Within r²SCAN, cubic AlLiK2F6 (Fm-3m) is found to have a shear modulus of 32 GPa and a Young's modulus of 80 GPa.

Within r²SCAN+rVV10, K2PdTe (Cmcm) is found to have a shear modulus of 10 GPa and a Young's modulus of 28 GPa.

Cr3Rb2Te6 (C2/m) was studied in r²SCAN, where its shear modulus equals 14 GPa and its Young's modulus equals 36 GPa.

Within r²SCAN, Ba2MgAl (Cmcm) is found to have a shear modulus of 13.8 GPa, a Young's modulus of 34.3 GPa, a Poisson ratio of 0.24, a density of 3.66 g/cm³, a hydrostatic bulk modulus of 22.2 GPa and a universal anisotropy index of 0.70.

Al8FeY2 (P4/mmm) was studied in r²SCAN, where its shear modulus equals 73.8 GPa, its Young's modulus equals 172 GPa, its Poisson ratio equals 0.17, its density equals 3.76 g/cm³, its hydrostatic bulk modulus equals 86.6 GPa and its universal anisotropy index equals 0.00.

In the lab, PrB4 (P4/mbm) shows a density of 5.74 g/cm³ (tetragonal). Within r²SCAN, PrB4 (P4/mbm) is found to have a shear modulus of 160 GPa, a Young's modulus of 370 GPa, a Poisson ratio of 0.15, a density of 5.57 g/cm³, a hydrostatic bulk modulus of 178 GPa and a universal anisotropy index of 0.08.

Within r²SCAN, Ti5As3 (P6_3/mcm) is found to have a shear modulus of 46 GPa and a Young's modulus of 124 GPa.

GaScS2 (P6_3/mmc) was studied in r²SCAN, where its shear modulus equals 30.9 GPa, its Young's modulus equals 77.1 GPa, its Poisson ratio equals 0.25, its density equals 3.53 g/cm³, its hydrostatic bulk modulus equals 51.1 GPa and its universal anisotropy index equals 0.14.

Within r²SCAN+U, MnTi2O5 (Cmcm) is found to have a shear modulus of 66 GPa and a Young's modulus of 176 GPa.

AgMgLa2 (P4/mmm) was studied in r²SCAN, where its shear modulus equals 20.6 GPa, its Young's modulus equals 53.4 GPa, its Poisson ratio equals 0.29, its density equals 5.77 g/cm³, its hydrostatic bulk modulus equals 42.8 GPa and its universal anisotropy index equals 0.89.

C8H6Br2O4 (P2_1/c) was studied in r²SCAN+rVV10, where its shear modulus equals 7.0 GPa, its Young's modulus equals 18.1 GPa, its Poisson ratio equals 0.30, its density equals 2.41 g/cm³, its hydrostatic bulk modulus equals 14.7 GPa and its universal anisotropy index equals 4.8.

Within r²SCAN+U, MgCr3O9 (Cc) is found to have a shear modulus of 20.3 GPa, a Young's modulus of 47.4 GPa, a Poisson ratio of 0.17, a density of 2.71 g/cm³, a hydrostatic bulk modulus of 22.9 GPa and a universal anisotropy index of 0.40.